First-principles data

Calculations on fcc Pt(111) on trigonal Hf2N2S(0001) with r2SCAN+rVV10 yield a shortest distance across the interface of 2.09 Å and a dipole potential step across the interface of 1.02 eV.
With r2SCAN+rVV10, we obtain for hexagonal TaB2(10-11) on cubic GaP(110) a shortest distance across the interface of 1.95 Å and a dipole potential step across the interface of 0.00981 eV.